the study of a defect in HSE06 (on r2SCAN's structures) predicts that F incorporated on the O sublattice in olivine-type NaErGeO4 (remark: 4f levels left out) has a defect acceptor charge transition level (CTL) relative to EV from the HSE06 hybrid functional of 3.75 eV, a HSE06-calculated depth ΔE of the deepest defect level from the closer of Ec and Ev of 1.77 eV and a dopant donor ionisation energy from the conduction-band edge calculated with HSE06 of 1.77 eV.